Task: estimate the r²SCAN result for NiAu2Zn2 (C2/m).
Answer: lattice constant a 9.317 Å, lattice constant b 2.976 Å, lattice constant c 6.592 Å, density 13.25 g/cm³, mean distance to the nearest neighbour 2.557 Å and β of the conventional cell 126.8 °

Q: What does GGA-PBEsol give for In3BN2P2 (P-4m2) (-1.5% equibiaxial strain in (001))?
A: The lowest optical phonon at the zone centre (negative if imaginary) is 64.59 cm⁻¹.

Task: estimate the r2SCAN+rVV10 with HSE06 band edges result for As-site Sn in SbAsSe3 (Pnma) (in the growth limit that most favours this defect) (remark: further charges may be stable).
Answer: formation energy with Fermi level in mid gap 0.11 eV

Task: estimate the PBEsol+U result for CrSnRuO6 (P4_2nm) (remark: without LO-TO splitting).
Answer: highest zone-center phonon 742 cm-1

Task: estimate the r²SCAN result for ScHfPt (Pnma).
Answer: electrons per atom (filled shells, Sc 3d) 1.7, band centre from the Fermi level (filled shells, Sc 3d) -1.89 eV, electrons per atom (filled shells, Hf 5d) 3.1, band centre from the Fermi level (filled shells, Hf 5d) -2.42 eV, electrons per atom (filled shells, Pt 5d) 8.8 and band centre from the Fermi level (filled shells, Pt 5d) -4.23 eV

Task: estimate the r²SCAN result for Ti5VC3 (C2/m).
Answer: resistivity times mean free path along worst axis 19.6 ×10⁻¹⁶ Ω m²

Task: estimate the HSE result for Mg on Al's site next to Si on Al's site in alpha-Al2O3 (R-3c) (remark: some electrons of Mg_Al–Si_Al(-4) may be the host's own).
Answer: net spin moment (charge -4) 0 μB

Q: What does HSE give for TaRuAs (P-6m2)?
A: The computed band gap with spin-orbit coupling is 0.00 eV.

Task: estimate the GGA-PBEsol result for Cl substituting for S (next to 1 Nb and 2 Ta) in TaNb2WS8 (Pmm2) (1 in 16).
Answer: density of states within about 0.4 eV of the Fermi level 0.448 states/eV per atom

Q: What does r2SCAN+rVV10 give for RbCuCrTe2S (P2_1/m)?
A: The states at Fermi level with spin-orbit coupling is 0.34 per eV per atom.

Q: What does r2SCAN+rVV10 give for SiTe (Cmc2_1) (absolute temperature 600 K)?
A: The median speed (heat carriers along the worst direction) is 1.2 km/s and the median lifetime (heat carriers along the worst direction) is 21 ps.

Task: estimate the r²SCAN result for LaIr3 (R-3m).
Answer: percent change of axes for 1 percent of volume (a) 0.35 and percent change of axes for 1 percent of volume (c) 0.30

Q: What does rev-vdW-DF2 give for ordered Zr0.5Ti0.5SnTe4 (C2/m)?
A: The formation energy is -0.42 eV/atom.

Task: estimate the r2SCAN+rVV10 result for Tl2AgAsSe4 (P1).
Answer: mean Bader basin volume (Tl) 29.4 Å³, mean Bader basin volume (Ag) 21.9 Å³, mean Bader basin volume (As) 17.9 Å³ and mean Bader basin volume (Se) 29.3 Å³

Q: What does r²SCAN give for Ag2CdSiS4 (Pmn2_1) (remark: without LO-TO splitting)?
A: The highest zone-center phonon is 520 cm-1.

Task: estimate the rSCAN result for Sr4Hf3O10 (I4/mmm) (pressurized to 5 GPa).
Answer: hole mass (harmonic mean over directions) 1.347 m_e

Task: estimate the r²SCAN result for Y2Ni2Zn (Immm).
Answer: width of hyperbolic range 0.00 eV and mean interband ε2 from 800 to 2500 nm 36

Task: estimate the r²SCAN result for La8Co2N (C2/m).
Answer: volume 29.5 Å³/atom

Task: estimate the HSE result for MgPbZnSe3 (P3m1).
Answer: computed smallest direct gap 2.043 eV

Task: estimate the r2SCAN+rVV10 result for hexagonal Hf(0001) deposited on cubic Rh2P(100).
Answer: work of separation 5.94 J/m², shortest distance across 2.55 Å and contact potential -0.17 eV

Q: What does r²SCAN give for La2ScInO6 (P21/c)?
A: The electrons per atom (filled shells, In 5s) is 0.5, the band centre from the valence band top (filled shells, In 5s) is -4.77 eV, the electrons per atom (filled shells, In 5p) is 0.7, the band centre from the valence band top (filled shells, In 5p) is -2.85 eV, the electrons per atom (filled shells, O 2p) is 4.9 and the band centre from the valence band top (filled shells, O 2p) is -1.58 eV.

Task: estimate the MVS result for the (100) face of La2Ru2Al (Immm) (thickness t = 6.0 Å) (remark: doubtful).
Answer: density of states within about 0.2 eV of the Fermi level 0.626 states/eV per atom

Task: estimate the r2SCAN+U result for Na2Ni3(PO4)2(OH)2 (C2/m).
Answer: mean Bader basin volume (Na) 9.2 Å³, mean Bader basin volume (Ni) 8.5 Å³, mean Bader basin volume (H) 1.5 Å³, mean Bader basin volume (P) 2.9 Å³ and mean Bader basin volume (O) 14.1 Å³

Q: What does r2SCAN+U give for SrV(BO3)2 (P-1)?
A: The elastic constant (C24) is 23.8 GPa, the elastic constant (C25) is -17.1 GPa, the elastic constant (C26) is -0.3 GPa, the elastic constant (C34) is -1.2 GPa, the elastic constant (C35) is -0.4 GPa and the elastic constant (C36) is -2.6 GPa.

Q: What does r²SCAN give for ScRuNiGa (F-43m)?
A: The lowest optical phonon at the zone centre (negative if imaginary) is 188.9 cm⁻¹.

Q: What does r2SCAN+rVV10 give for hexagonal YGa2(10-11) deposited on tetragonal MgGeAs2(110) (remark: this method failed a lab check: work of separation)?
A: The work of separation is 1.47 J/m².

Q: What does r²SCAN give for TaW3 (P2/m)?
A: The elastic constant (C44) is 131 GPa, the elastic constant (C55) is 140 GPa, the elastic constant (C66) is 138 GPa, the elastic constant (C15) is 2.2 GPa, the elastic constant (C25) is 15.3 GPa and the elastic constant (C35) is -14.7 GPa.

Q: What does r²SCAN give for MgHgS2 (P3m1)?
A: The rms displacement along one axis at 298 K (Mg) is 0.123 Å, the rms displacement along one axis at 298 K (Hg) is 0.171 Å and the rms displacement along one axis at 298 K (S) is 0.124 Å.

Q: What does HSE give for HfCoPtIn (F-43m)?
A: The computed band gap is 0.00 eV.

Task: estimate the BEEF-vdW result for PbTe2 (Pa-3).
Answer: computed smallest direct gap 0.717 eV

Task: estimate the r²SCAN result for CrMnRu4Ga2 (P4/mmm).
Answer: quadrupole coupling size (Mn) 2.10 MHz, highest NQR line (Mn) 0.599 MHz, field gradient Vzz (Ru) 1.16 ×10²¹ V/m², field gradient's asymmetry (Ru) 0.67, quadrupole coupling size (Ru) 12.9 MHz and highest NQR line (Ru) 3.61 MHz

Task: estimate the GGA-PBEsol result for Sc2Ru3Pt (R-3m).
Answer: lowest optical phonon at the zone centre (negative if imaginary) 74.41 cm⁻¹